r²SCAN+rVV10 run on Cs2SnI2Cl4 [I4/mmm] finished: magnetization M = 0.00 μB per atom
GGA-PBE run on Dion–Jacobson CsBa2Ta3O10 finished: magnetization M = 0.00 μB per atom
r2SCAN meta-GGA run on Ag6CdO8 [Fm-3m] finished: magnetization M = 0.00 μB per atom
r2SCAN meta-GGA run on LiLa2SbO6 [R-3] finished: magnetization M = 0.00 μB per atom